First-principles data

orthorhombic SrGe₂; r2SCAN; volume of the conventional unit cell (24 atoms) 650.6 Å³; volume per atom 27.11 Å³
Na₂ZnO₂ (space group No. 14); r2SCAN; cell volume 258.8 Å³; number of atoms in the cell 20
Cu2TiS3 (space group C2/m); HSE06; volume of the unit cell 416.3 Å³; number of formula units Z 4; volume per atom 17.34 Å³
TiFe2 (space group C2/m); PET-OMat-S (machine-learned potential) (remark: not the ground state); unit cell volume 77.27 Å³; number of formula units Z 2
M'-type LuTaO₄; MACE-MPA-0 (machine-learned potential) (remark: doubtful: it relaxed to a cell whose proportions differ from the given one's by over 8%); volume of the conventional unit cell (12 atoms) 151.5 Å³
V₄Rh (space group No. 12); BEEF-vdW; unit-cell volume (10 atoms) 135.2 Å³
Hf₂SnS₄Se₂ (space group No. 8); rVV10; unit cell volume (18 atoms) 441.0 Å³; volume per atom 24.50 Å³
HgZnSi₂Bi₄ (space group No. 82); HSE12s; cell volume V 512.9 Å³; number of formula units Z 2
RuPt₅ (space group No. 123); r2SCAN; unit-cell volume (Z = 1) 89.88 Å³; volume per atom 14.98 Å³
Au₄CoGa (space group No. 65); PBEsol; unit cell volume 186.4 Å³; number of formula units Z 2
Hf2TaB6 (space group P63/mmc); r2SCAN; unit cell volume 172.6 Å³; number of formula units Z 2
LiOH (space group No. 129); r2SCAN; conventional cell volume 52.98 Å³; number of atoms in the cell 6
CaLa2Ru (space group R3m); r2SCAN; volume of the unit cell (hexagonal axes) 430.8 Å³; number of formula units Z 3
Nb4MoWC2N4 (space group Cm); PET-MAD-S 1.6 (machine-learned potential); unit cell volume 259.8 Å³; number of atoms in the cell 24
ZrGeO₄ (space group No. 14); rigid-ion Morse (force field); volume of the conventional unit cell (Z = 2) 132.2 Å³
BaLa₃Ru₇IrB₈ (space group No. 2); r2SCAN; unit cell volume (Z = 2) 613.6 Å³
AuInO₂ (space group No. 166); PBEsol; conventional cell volume (hexagonal axes, 12 atoms) 176.0 Å³
Hf2Pt3Si4 (space group P-3m1); N12; unit-cell volume (Z = 1) 156.4 Å³
La₂Al (space group No. 62); r2SCAN; unit cell volume 369.0 Å³; number of formula units Z 4; volume per atom 30.75 Å³
CaClBr (space group P21/m); r2SCAN; unit cell volume 170.7 Å³; number of atoms in the cell 6; volume per atom 28.45 Å³
CsLiSO (space group P3m1); SevenNet-0 (machine-learned potential); cell volume V (8 atoms) 213.5 Å³; volume per atom 26.68 Å³
L10 NiFe (space group No. 123); MS1; unit-cell volume (Z = 1) 21.94 Å³
Mn3Fe3PtNi (space group P4mm); r2SCAN; conventional cell volume 106.9 Å³; number of formula units Z 1
PtCdAg₂ (space group No. 187); r2SCAN; volume of the unit cell 68.84 Å³; number of atoms in the cell 4